Calculated properties

compound; symmetry; case; functional; remark; result
monoclinic sodium tetratungstate; C2/m; conduction electrons; r²SCAN + SOC; -; "maximum power factor per unit relaxation time (PF/τ) at 300 K 9.5 ×10¹⁰ W/(m K² s); maximum power factor per unit relaxation time (PF/τ) at 600 K 18 ×10¹⁰ W/(m K² s); maximum power factor per unit relaxation time (PF/τ) at 900 K 24 ×10¹⁰ W/(m K² s)"
monoclinic BiInO6Sr2; P21/c; conduction electrons; HSE06 + SOC; -; "maximum power factor per unit relaxation time (PF/τ) at 300 K 2.7 ×10¹⁰ W/(m K² s); maximum power factor per unit relaxation time (PF/τ) at 600 K 7.6 ×10¹⁰ W/(m K² s); maximum power factor per unit relaxation time (PF/τ) at 900 K 14 ×10¹⁰ W/(m K² s)"
pyrochlore Sc2Si2O7; Fd-3m; electrons; HSE06 + SOC; -; "maximum power factor per unit relaxation time (PF/τ) at 300 K 26 ×10¹⁰ W/(m K² s); maximum power factor per unit relaxation time (PF/τ) at 600 K 36 ×10¹⁰ W/(m K² s); maximum power factor per unit relaxation time (PF/τ) at 900 K 39 ×10¹⁰ W/(m K² s)"
cubic ordered Cd0.125Zn0.875Se; F-43m; holes; r²SCAN + SOC; -; "maximum power factor per unit relaxation time (PF/τ) at 300 K 7.0 ×10¹⁰ W/(m K² s); maximum power factor per unit relaxation time (PF/τ) at 600 K 24 ×10¹⁰ W/(m K² s); maximum power factor per unit relaxation time (PF/τ) at 900 K 41 ×10¹⁰ W/(m K² s)"
tetragonal Ga2GeS; I-42d; conduction electrons; HSE06 + SOC; -; maximum PF/τ at 300 K with a Seebeck coefficient of at least 100 μV/K in magnitude 1.2 ×10¹⁰ W/(m K² s)
LiTa3O8; C2/c; electrons; HSE06 + SOC; -; "maximum power factor per unit relaxation time (PF/τ) at 300 K 10 ×10¹⁰ W/(m K² s); maximum power factor per unit relaxation time (PF/τ) at 600 K 21 ×10¹⁰ W/(m K² s); maximum power factor per unit relaxation time (PF/τ) at 900 K 27 ×10¹⁰ W/(m K² s)"
monoclinic O8SrTiV2; C2/m; holes; r²SCAN + SOC; -; "maximum power factor per unit relaxation time (PF/τ) at 300 K 8.5 ×10¹⁰ W/(m K² s); maximum power factor per unit relaxation time (PF/τ) at 600 K 18 ×10¹⁰ W/(m K² s); maximum power factor per unit relaxation time (PF/τ) at 900 K 24 ×10¹⁰ W/(m K² s)"
triclinic K2Zn(H2P2O7)2·2H2O; P-1; conduction electrons; r²SCAN + SOC; -; "maximum power factor per unit relaxation time (PF/τ) at 300 K 3.0 ×10¹⁰ W/(m K² s); maximum power factor per unit relaxation time (PF/τ) at 600 K 8.4 ×10¹⁰ W/(m K² s); maximum power factor per unit relaxation time (PF/τ) at 900 K 15 ×10¹⁰ W/(m K² s)"
cubic GeO8Sr6; Fm-3m; conduction electrons; HSE06 + SOC; -; "maximum power factor per unit relaxation time (PF/τ) at 300 K 2.6 ×10¹⁰ W/(m K² s); maximum power factor per unit relaxation time (PF/τ) at 600 K 7.4 ×10¹⁰ W/(m K² s); maximum power factor per unit relaxation time (PF/τ) at 900 K 13 ×10¹⁰ W/(m K² s)"
LaCuOSe; P4/nmm; electrons; r²SCAN + SOC; -; "maximum power factor per unit relaxation time (PF/τ) at 300 K 5.1 ×10¹⁰ W/(m K² s); maximum power factor per unit relaxation time (PF/τ) at 600 K 12 ×10¹⁰ W/(m K² s); maximum power factor per unit relaxation time (PF/τ) at 900 K 28 ×10¹⁰ W/(m K² s)"
pyrite-type platinum diarsenide; -; conduction electrons; HSE06 + SOC; -; "maximum power factor per unit relaxation time (PF/τ) at 300 K 9.7 ×10¹⁰ W/(m K² s); maximum power factor per unit relaxation time (PF/τ) at 600 K 36 ×10¹⁰ W/(m K² s); maximum power factor per unit relaxation time (PF/τ) at 900 K 72 ×10¹⁰ W/(m K² s)"
CsB3O5; P212121; holes; r²SCAN + SOC; The holes are so heavy that they may hop rather than move in bands, which the calculation assumes; "maximum power factor per unit relaxation time (PF/τ) at 300 K 5.3 ×10¹⁰ W/(m K² s); maximum power factor per unit relaxation time (PF/τ) at 600 K 6.4 ×10¹⁰ W/(m K² s); maximum power factor per unit relaxation time (PF/τ) at 900 K 6.4 ×10¹⁰ W/(m K² s)"
orthorhombic F5InTi; Immm; conduction electrons; r²SCAN+U + SOC; The electrons are so heavy that they may hop rather than move in bands, which the calculation assumes; "maximum power factor per unit relaxation time (PF/τ) at 300 K 14 ×10¹⁰ W/(m K² s); maximum power factor per unit relaxation time (PF/τ) at 600 K 23 ×10¹⁰ W/(m K² s); maximum power factor per unit relaxation time (PF/τ) at 900 K 28 ×10¹⁰ W/(m K² s)"
monoclinic C2H3CuN4; P21/c; conduction electrons; r²SCAN + SOC; -; "maximum power factor per unit relaxation time (PF/τ) at 300 K 10 ×10¹⁰ W/(m K² s); maximum power factor per unit relaxation time (PF/τ) at 600 K 18 ×10¹⁰ W/(m K² s); maximum power factor per unit relaxation time (PF/τ) at 900 K 24 ×10¹⁰ W/(m K² s)"
SrCd2As2; P-3m1; electrons; r²SCAN + SOC; The undoped crystal's own electrons and holes change the coefficient by 10 μV/K or more up to 10¹⁸ per cm³ at 900 K, and the second set's often at heavier doping and lower temperature too. Those values hang on the gap, and on giving electrons and holes the same relaxation time. r2SCAN usually makes a gap too narrow. HSE06 gives these bands a gap of 0.84 eV; maximum PF/τ at 300 K with a Seebeck coefficient of at least 100 μV/K in magnitude 4.1 ×10¹⁰ W/(m K² s)
Cd2SnSiAs4; I-4; holes; HSE06 + SOC; -; "maximum power factor per unit relaxation time (PF/τ) at 300 K 8.8 ×10¹⁰ W/(m K² s); maximum power factor per unit relaxation time (PF/τ) at 600 K 30 ×10¹⁰ W/(m K² s); maximum power factor per unit relaxation time (PF/τ) at 900 K 53 ×10¹⁰ W/(m K² s)"